{"formula": "PtAg5", "sg": "P-6m2", "xc": "PET-OMat-S (machine-learned potential)", "cell volume (6 atoms) [Å³]": 103.5, "volume per atom [Å³]": 17.24}
{"formula": "rhombohedral Sc₂SnO", "sg": "R3̄m", "xc": "DFT (PBEsol)", "volume of the conventional unit cell (hexagonal axes) [Å³]": 196.2, "number of formula units Z": 3}
{"formula": "RuSeTe", "sg": "Pmn21", "xc": "PET-OMAD-S (machine-learned potential)", "cell volume [Å³]": 121.9, "number of formula units Z": 2}
{"formula": "tetragonal TiRhPdZn", "sg": "I4̄m2", "xc": "DFT (r2SCAN)", "unit cell volume [Å³]": 113.6, "number of formula units Z": 2}